{"compound": "NaCu2PSe4", "space_group": "I-42m", "method": "WC", "theoretical band-gap energy [eV]": 0.70}
{"compound": "InSe3", "space_group": "P1", "method": "r²SCAN+rVV10 shifted to the HSE06 gap", "n∞": 2.80, "optical permittivity ε_opt": 7.84, "refractive index at 589 nm": 3.38, "optical birefringence (λ → ∞)": 0.519, "refractive-index anisotropy at 589 nm": 0.874, "lowest photon energy with direct absorption coefficient α_dir ≥ 1 μm⁻¹ [eV]": 1.83}
{"compound": "Br1 Dy1 Mo1 O4", "space_group": "No. 2", "method": "r²SCAN shifted to the HSE06 gap", "remark": "4f levels left out", "lowest photon energy with direct absorption coefficient α_dir ≥ 1 μm⁻¹ [eV]": 3.92, "theoretical energy difference ΔE (absorption onset minus band gap) [eV]": 0.99, "lowest photon energy with direct absorption coefficient α_dir ≥ 10 μm⁻¹ [eV]": 4.40, "α at 589 nm (direct transitions only) [per μm]": 0.00, "ideal solar conversion efficiency of a 0.5 micron thick PV cell without phonon-assisted absorption [%]": 0.5}
{"compound": "B10 Rh14 Sr5", "space_group": "No. 69", "method": "r²SCAN", "density [g/cm^3]": 8.27, "decomposition energy (negative if stable) [meV/atom]": -4, "cohesive energy per atom [eV per atom]": 5.70, "N(EF) [per eV per atom]": 0.18}
{"compound": "B2 Eu1 O6 Y1", "space_group": "No. 148", "method": "r²SCAN", "Eu magnetic moment [Bohr magnetons]": 5.98}
{"compound": "P63/mcm Ta5N6(0001)/Fm-3m Ca(111)", "method": "r²SCAN+rVV10", "ideal work of separation [J m⁻²]": 2.31, "minimum distance across the interface d_min [Å]": 2.33, "contact potential difference [eV]": 0.84}
{"compound": "glassy O0.5714In0.1429Ga0.1429Zn0.1429", "system": "In-site vacancy", "method": "HSE06", "remark": "this method missed its lab check; a learned potential made the glass; only 2 of 6 sites gave a value", "1σ site-to-site variation in the vertical trap level above EV, charge state change -3 to -2 [eV]": 0.06}
{"compound": "C1 Hf3 N3 Nb1", "space_group": "No. 156", "method": "PET-OMat-S (machine-learned potential)", "GH [GPa]": 139.4, "VRH Young's modulus [GPa]": 351.4, "elastic stiffness coefficient c11 [GPa]": 463.9, "elastic stiffness coefficient c12 [GPa]": 138.9, "elastic stiffness coefficient c13 [GPa]": 122.5, "elastic stiffness coefficient c33 [GPa]": 506.1}
{"compound": "Zr0.75V0.25O2", "space_group": "No. 14", "system": "random mixed crystal", "method": "r²SCAN", "average sphere-integrated spin moment magnitude per V atom [Bohr magnetons]": 0.77}
{"compound": "Ni2 Pt1 Rh9", "space_group": "No. 123", "method": "r²SCAN", "absolute value of the spin moment μS at the Ni site (SOC included) [Bohr magnetons]": 1.04}
{"compound": "CaZnP14", "space_group": "Pnma", "method": "HSE06", "theoretical band-gap energy [eV]": 1.90}
{"compound": "Pa3TeBr7", "space_group": "P3m1", "method": "r²SCAN+rVV10", "E_hull [meV/atom]": 85, "cohesive energy per atom [eV per atom]": 4.50, "density [g/cm^3]": 6.35, "energy of formation including the spin-orbit interaction [eV per atom]": -1.445}
{"compound": "Pmmn Cu3Sn(001)/P4/nmm LaSF(001) stack", "method": "r²SCAN+rVV10 with HSE06 band edges", "remark": "this method failed a lab check: a barrier's change between two metals on one substrate", "ΦBn [eV]": -0.05, "ΦBp [eV]": 2.41}
{"compound": "Nb(110) bonded to TaN(10−11) (ε-TaN structure)", "method": "r²SCAN+rVV10", "equilibrium interface separation deq [Å]": 1.37}
{"compound": "As1 Ga4 P1 Sb2", "space_group": "No. 160", "system": "at 3 GPa", "method": "SevenNet-l3i5 (machine-learned potential)", "minimum optical phonon frequency ω_min at the Γ point (imaginary modes negative) [cm^-1]": 39.41}
{"compound": "Al1 C1 Zr2", "space_group": "No. 194", "system": "on the lattice of Ta2AlC", "method": "HISS+SOC", "density of states N(E) averaged over approximately EF ± 0.2 eV [states/eV per atom]": 0.275}
{"compound": "CuTa2O6 (copper(II) tantalate)", "space_group": "No. 44", "method": "r²SCAN+D3(BJ)-ATM", "remark": "doubtful: it includes the strain energy of another functional's geometry", "E_f [eV per atom]": -2.51}
{"compound": "Au1 Ir1 N1 Sr2", "space_group": "No. 123", "method": "r²SCAN", "shear modulus G [GPa]": 40.3, "elastic modulus (E) [GPa]": 103, "Poisson's ratio": 0.28, "density [g/cm^3]": 8.70, "bulk modulus B [GPa]": 69.5, "universal anisotropic index": 2.8}
{"compound": "ZrMn2S6", "space_group": "P-3m1", "method": "r²SCAN+rVV10", "minimum optical phonon frequency ω_min at the Γ point (imaginary modes negative) [cm^-1]": 28.34}
{"compound": "Tl(0001) bonded to In2O3(0001) (corundum structure)", "method": "r²SCAN+rVV10", "equilibrium interface separation deq [Å]": 1.85}
{"compound": "La5 N5 Y1", "space_group": "No. 12", "method": "r²SCAN", "Re εr at 633 nm wavelength": 5.0, "Im(ε) at 633 nm": 2.6}
{"compound": "Ga2 Ta1 Zn1", "space_group": "No. 123", "method": "r²SCAN", "reflectance dip wavelength [nm]": 460, "reflectance at the local minimum of the reflection spectrum [%]": 42}
{"compound": "B4 Co2 Mo1 Ta3", "space_group": "No. 25", "method": "r²SCAN", "density [g/cm^3]": 12.39, "decomposition energy (negative if stable) [meV/atom]": 11, "cohesive energy per atom [eV per atom]": 7.02, "N(EF) [per eV per atom]": 0.44}
{"compound": "tetragonal spinel copper chromite", "system": "at 300 K", "method": "r²SCAN+U", "median free path ℓ of the phonons that carry heat [nm]": 20, "κ-weighted median phonon speed [km/s]": 3.7, "median lifetime of heat-carrying phonons [ps]": 5.4}
{"compound": "Sr3Pt4In4", "space_group": "Immm", "method": "r²SCAN", "average Bader volume of Sr [Å³]": 18.4, "average Bader volume of Pt [Å³]": 29.9, "average Bader volume of In [Å³]": 21.3}
{"compound": "Be2 Ge1 P4 Sn1", "space_group": "No. 82", "system": "conduction electrons", "method": "HSE06 with spin–orbit coupling", "Seebeck coefficient at 900 K and a carrier concentration of 1e+18 cm⁻³ [μV K⁻¹]": -648, "Seebeck coefficient at 900 K and a carrier concentration of 1e+19 cm⁻³ [μV K⁻¹]": -451, "Seebeck coefficient at 900 K and a carrier concentration of 1e+20 cm⁻³ [μV K⁻¹]": -264, "Seebeck coefficient at 900 K and a carrier concentration of 1e+21 cm⁻³ [μV K⁻¹]": -125}
{"compound": "Cl10 Mn3 Te1", "space_group": "No. 34", "method": "r²SCAN+rVV10", "remark": "the magnetic order is undecided", "maximum atomic magnetic moment μ_max [Bohr magnetons]": 4.39, "magnetization [T]": 0.18, "energy by which FM order is favored over the best competing order [meV per magnetic atom]": -43}
{"compound": "Ba1 O4 Sr3", "space_group": "No. 221", "method": "HSE06", "optical permittivity ε_opt": 3.46, "refractive index": 1.86, "n_max − n_min": 0.000, "below-bandgap Fresnel reflectance": 0.090, "optical polarizability [Å³ per formula unit]": 15.7}
{"compound": "CsPbBr3 (cesium lead bromide)", "space_group": "No. 63", "system": "+1.2% biaxial strain in the (010) plane", "method": "PBEsol", "minimum optical phonon frequency ω_min at the Γ point (imaginary modes negative) [cm^-1]": 24.30, "relative permittivity εr (electronic contribution, averaged over directions)": 4.300, "orientationally averaged refractive index in the long-wavelength limit": 2.074}
{"compound": "Be1 Se3 Si1", "space_group": "No. 9", "method": "DD-r²SCANH with spin-orbit coupling", "theoretical band-gap energy [eV]": 2.39}
{"compound": "Co1 O6 Sr2 Ta1", "space_group": "No. 225", "system": "conduction electrons", "method": "r²SCAN+U with spin–orbit coupling", "Seebeck coefficient at 900 K and a carrier concentration of 1e+18 cm⁻³ [μV K⁻¹]": -774, "Seebeck coefficient at 900 K and a carrier concentration of 1e+19 cm⁻³ [μV K⁻¹]": -576, "Seebeck coefficient at 900 K and a carrier concentration of 1e+20 cm⁻³ [μV K⁻¹]": -378, "Seebeck coefficient at 900 K and a carrier concentration of 1e+21 cm⁻³ [μV K⁻¹]": -185}
{"compound": "CaIn2As2", "space_group": "R-3m", "method": "r²SCAN+rVV10", "cell volume per atom [Å^3/atom]": 26.5}